Calculated properties

Compound & Symmetry & Functional & Bulk modulus [GPa] \\
\hline
CdLaTl & P6$_3$/mmc & DFT-r2SCAN & 51 \\
pyrochlore F$_6$Hg$_2$Ni$_2$S & - & r2SCAN+U & 104 \\
O$_8$SiSn$_6$ & P6$_3$mc & DFT-r2SCAN & 39 \\